Calculated properties

At the r²SCAN+rVV10 level, LiSrTmCl6 (P-31c) shows a quadrupole coupling size (Sr) of 3.30 MHz, a highest NQR line (Sr) of 0.549 MHz, a field gradient Vzz (Cl) of 3.94 ×10²¹ V/m², a field gradient's asymmetry (Cl) of 0.99, a quadrupole coupling size (Cl) of 7.78 MHz and a highest NQR line (Cl) of 4.48 MHz.
At the r²SCAN+rVV10 level, Ba2SrMgO (P4/mmm) shows a quadrupole coupling size (Sr) of 101 MHz, a highest NQR line (Sr) of 16.8 MHz, a field gradient Vzz (Mg) of 0.85 ×10²¹ V/m², a field gradient's asymmetry (Mg) of 0.00, a quadrupole coupling size (Mg) of 4.11 MHz and a highest NQR line (Mg) of 1.23 MHz.
At the r²SCAN+U+rVV10 level, Tl2SnVBr6 (P21/c) shows a quadrupole coupling size (V) of 0.220 MHz and a highest NQR line (V) of 0.044 MHz.
According to r²SCAN, ZnInF5 (C2/c) has a quadrupole coupling size (In) of 211 MHz and a highest NQR line (In) of 34.7 MHz.